| Formula | Symmetry | Method | L* | CIELAB a* (+ red, − green) | b* value | CIELAB chroma C* |
|---|---|---|---|---|---|---|
| hexagonal ordered Hf₀.₇₅Zr₀.₂₅N | P6₃/mmc, #194 | DFT-r2SCAN | 88 | 0.00 | 6 | 6 |